Calculated properties

## Sc5Si3 (space group I4/mcm)
r²SCAN+rVV10 results
unit cell volume: 611.4 Å³
number of formula units Z: 4

## tetragonal TaScBa₂O₆ (space group P4/mmm)
DFT (PBEsol) results
volume of the unit cell: 137.7 Å³
number of atoms in the cell: 10

## orthorhombic PtLi₂S₂ (space group Immm)
r2SCAN meta-GGA results
unit cell volume: 167.7 Å³
number of atoms in the cell: 10

## Y3PdZn2 (space group P-3m1)
HSE12s results
cell volume: 136.2 Å³
number of atoms in the cell: 6